DFT results

r2SCAN meta-GGA predicts that intermetallic LaYMn2Al6 in Fm-3m, cubic has a unit-cell volume (40 atoms) of 759.2 Å³ and a volume per atom of 18.98 Å³.

rev-vdW-DF2 predicts that the tantalum tungsten molybdenum selenide TaW2MoSe8 in Imm2, orthorhombic has a unit-cell volume of 500.9 Å³, a number of atoms in the cell of 24 and a volume per atom of 20.87 Å³.

GGA-PBE predicts that the gallium aluminum phosphide GaAl4P5 in R3m, rhombohedral has a unit-cell volume (hexagonal axes) of 625.9 Å³ and a number of atoms in the cell of 30.

r2SCAN meta-GGA predicts that the tantalum cobalt aluminum carbide Ta3CoAl2C in Fd-3m, cubic has a unit-cell volume (Z = 16) of 1536 Å³ and a volume per atom of 13.71 Å³.